Calculated properties

Ba2IrO4 in P2/m by r2SCAN => unit cell volume 135.0 Å³, number of atoms in the cell 7
AlBIn2N4 in Pm, #6 by SevenNet-l3i5 (machine-learned potential) => unit cell volume (8 atoms) 94.20 Å³
TlAgF4 in I-4m2 by r2SCAN+rVV10 => unit cell volume (12 atoms) 226.0 Å³
CdCl2-type CoCl2 in R-3m by r2SCAN+D3 (remark: D3 may have made this false) => unit cell volume (hexagonal axes, Z = 3) 185.3 Å³, volume per atom 20.59 Å³
CaSn2P2 in P63/mmc by r2SCAN => unit cell volume (Z = 2) 299.2 Å³
AlAs2Ga2N in Imm2, #44 by PET-OMat-S (machine-learned potential) => unit cell volume (12 atoms) 224.2 Å³
AlNb2TaV2 in C2/m, #12 by PET-MAD-S 1.6 (machine-learned potential) => unit cell volume (Z = 2) 197.7 Å³
ScGaO3 in R32 by CHGNet 0.3.0 (machine-learned potential) => unit cell volume (hexagonal axes, 30 atoms) 330.0 Å³
TmNiP in P63/mmc by r2SCAN => unit cell volume (12 atoms) 193.3 Å³
Cs3O5V in Cm, #8 by r2SCAN => unit cell volume (Z = 2) 399.2 Å³
TiVW2 in Cmmm, #65 by r2SCAN => unit cell volume (8 atoms) 122.3 Å³
NaCl-type mercury polonide by r2SCAN+rVV10 => unit cell volume (Z = 4) 239.0 Å³
molybdenum monoarsenide in P4/nmm, #129 by HISS => unit cell volume (4 atoms) 60.03 Å³
lithium beryllium silicate in Pc, #7 by r2SCAN+rVV10 => unit cell volume (16 atoms) 139.4 Å³
NbW3CN3 in P3m1 by PBEsol => unit cell volume (8 atoms) 82.55 Å³
GdNbO4 in I41/a by PBEsol => unit cell volume 300.4 Å³, number of atoms in the cell 24
B2GaO6Sb in R-3, #148 by rev-vdW-DF2 => unit cell volume (hexagonal axes, 30 atoms) 314.4 Å³
Mn2SiV in Fm-3m, #225 by r2SCAN => unit cell volume (16 atoms) 178.4 Å³
Ba2CaLaSb2 in Immm, #71 by r2SCAN+rVV10 => unit cell volume 454.8 Å³, number of atoms in the cell 12
Rb3KBr4F4 in Amm2 by HSE06 => unit cell volume 647.1 Å³, number of atoms in the cell 24
titanium monoselenide in Pnma, #62 by PBEsol => unit cell volume 134.8 Å³, number of formula units Z 4
Sc3YGaN5 in Cm by PET-OMat-S (machine-learned potential) => unit cell volume 239.1 Å³, number of atoms in the cell 20, volume per atom 11.96 Å³
Ta6NiAl in Pm-3 by r2SCAN+rVV10 => unit cell volume (Z = 1) 133.2 Å³
Cd3S2Te in Cc by PBEsol (remark: doubtful: it relaxed to a cell whose proportions differ from the given one's by over 8%) => unit cell volume (Z = 4) 663.7 Å³
AgGaMg2Se4 in Pmn21, #31 by r2SCAN => unit cell volume 409.6 Å³, number of atoms in the cell 16, volume per atom 25.60 Å³
Cu4S4Sn in P21/c, #14 by r2SCAN => unit cell volume (Z = 8) 1337 Å³, volume per atom 18.57 Å³
P4Sr3 in Fdd2, #43 by r2SCAN => unit cell volume (Z = 8) 1463 Å³, volume per atom 26.13 Å³
InGaAlAs3 in Pmm2 by r2SCAN => unit cell volume (12 atoms) 294.9 Å³, volume per atom 24.58 Å³
SrPbSnTiO6 in P4mm by PBEsol => unit cell volume 128.1 Å³, number of atoms in the cell 10
HfIn3Pt3Zr2 in Amm2, #38 by PBEsol => unit cell volume (18 atoms) 342.5 Å³, volume per atom 19.03 Å³
ScSiO3 in P21/c by r2SCAN => unit cell volume (Z = 4) 247.0 Å³
Mo2NbSi2V3 in Pmm2, #25 by MACE-MPA-0 (machine-learned potential) => unit cell volume 115.1 Å³, number of atoms in the cell 8, volume per atom 14.39 Å³